DFT results

C4HF3N2O [P21/c]; r2SCAN+rVV10; cell volume V 474.8 Å³; number of formula units Z 4
rhombohedral NbPScTe$_{2}$ [#160]; optB88-vdW; conventional cell volume (hexagonal axes, 15 atoms) 359.7 Å³